Q: What does HSE06+SOC give for Ag2HgSnS4 [I-42m]?
A: The undoped carriers of each sign (600 K) is 2e+15 per cm³ and the undoped carriers of each sign (900 K) is 9.6e+16 per cm³.

Q: What does r²SCAN give for tetragonal Sr₂YRh₄Sn₃ [P4̄m2, No. 115]?
A: The formation energy is -0.73 eV per atom.

Task: estimate the r2SCAN with HSE06 band edges result for Mg vacancy in Mg4TiN4 [P-1] (site 2i at 0.24 0.98 0.09, in the growth that favours it most).
Answer: formation energy with Fermi level at valence band top (charge +3) 3.25 eV, formation energy with Fermi level at valence band top (charge 0) 4.77 eV, formation energy with Fermi level at valence band top (charge -1) 5.69 eV and formation energy with Fermi level at valence band top (charge -2) 6.83 eV

Task: estimate the r²SCAN result for RuO2 [Pa-3].
Answer: density of states within about 0.4 eV of the Fermi level 0.509 states/eV per atom